V3CrMn [Cmcm] by r2SCAN → worst-axis ρ$_{0λ}$ 17.3 ×10⁻¹⁶ Ω m², degree of transport spin polarisation -28 %
B$_{7}$RuY$_{3}$ [Cmcm] by r2SCAN → worst-axis ρ$_{0λ}$ 71.4 ×10⁻¹⁶ Ω m²
GeLaZn$_{11}$ [C2/m] by r2SCAN → worst-axis ρ$_{0λ}$ 18.6 ×10⁻¹⁶ Ω m²
BCoNi [Fmmm] by r2SCAN → worst-axis ρ$_{0λ}$ 18.6 ×10⁻¹⁶ Ω m²
Al$_{3}$CrSc$_{3}$Si$_{2}$ [P-62m] by r2SCAN → worst-axis ρ$_{0λ}$ 86.5 ×10⁻¹⁶ Ω m²
C$_{2}$GaPTa$_{4}$ [P-6m2] by r2SCAN → worst-axis ρ$_{0λ}$ 34.7 ×10⁻¹⁶ Ω m²
Cu2Cd Laves phase [P63/mmc] by r2SCAN → worst-axis ρ$_{0λ}$ 11.1 ×10⁻¹⁶ Ω m²
SrCa2PdPt8 [R-3m] by r2SCAN → worst-axis ρ$_{0λ}$ 34.7 ×10⁻¹⁶ Ω m²
Pd$_{3}$Se$_{12}$Ta$_{4}$ [C2/m] by r2SCAN+rVV10 → worst-axis ρ$_{0λ}$ 653 ×10⁻¹⁶ Ω m²
As$_{3}$La$_{10}$Se$_{7}$ [C2/m] by r2SCAN+rVV10 → worst-axis ρ$_{0λ}$ 19.6 ×10⁻¹⁶ Ω m²
La5Sb2Te2 [Cmce] by r2SCAN+rVV10 → worst-axis ρ$_{0λ}$ 52.4 ×10⁻¹⁶ Ω m², degree of transport spin polarisation -11 %
MgAg12In6 [R-3] by r2SCAN → worst-axis ρ$_{0λ}$ 17.4 ×10⁻¹⁶ Ω m²
Ca$_{2}$Ni$_{3}$RhSb$_{4}$ [P-4m2] by r2SCAN → worst-axis ρ$_{0λ}$ 30.6 ×10⁻¹⁶ Ω m²
In$_{3}$Se$_{4}$ [C2/m] by r2SCAN+rVV10 → worst-axis ρ$_{0λ}$ 152 ×10⁻¹⁶ Ω m²
HfIn$_{5}$Rh$_{6}$ [Cmmm] by r2SCAN → worst-axis ρ$_{0λ}$ 32.2 ×10⁻¹⁶ Ω m²
BTe$_{3}$Y$_{4}$ [Cmmm] by r2SCAN+rVV10 → worst-axis ρ$_{0λ}$ 41.7 ×10⁻¹⁶ Ω m²
Ga$_{4}$LaPd$_{2}$Ru [R-3m] by r2SCAN → worst-axis ρ$_{0λ}$ 48.7 ×10⁻¹⁶ Ω m²
BaNiSb2 [Cmcm] by r2SCAN+rVV10 → worst-axis ρ$_{0λ}$ 57.4 ×10⁻¹⁶ Ω m²
Ni$_{3}$SiY [P4mm] by r2SCAN → worst-axis ρ$_{0λ}$ 11.7 ×10⁻¹⁶ Ω m²
La2ScAu3Ge4 [P-4m2] by r2SCAN → worst-axis ρ$_{0λ}$ 166 ×10⁻¹⁶ Ω m²
Pt$_{4}$Ru$_{5}$ [I4/mmm] by r2SCAN → worst-axis ρ$_{0λ}$ 9.41 ×10⁻¹⁶ Ω m²
As$_{2}$CaCePt$_{2}$ [P-3m1] by r2SCAN → worst-axis ρ$_{0λ}$ 81.1 ×10⁻¹⁶ Ω m², degree of transport spin polarisation -27 %
Y3RuPd2 [P4/mmm] by r2SCAN → worst-axis ρ$_{0λ}$ 18.1 ×10⁻¹⁶ Ω m²
Ca$_{2}$Pt$_{2}$Si$_{3}$ [Cmcm] by r2SCAN → worst-axis ρ$_{0λ}$ 39.8 ×10⁻¹⁶ Ω m²